HfZr₅Zn₄ [No. 123]; r2SCAN; nearest neighbours (Zr–Zn): 2.87 Å; nearest neighbours (Hf–Zr): 3.14 Å
C5H12Cl2N4OZn [P-1]; r2SCAN+rVV10; hole mass (at 4° from [111]): 4.8 m_e; hole mass (at 18° from [1−11]): 13 m_e; hole mass (at 12° from [10−1]): 40 m_e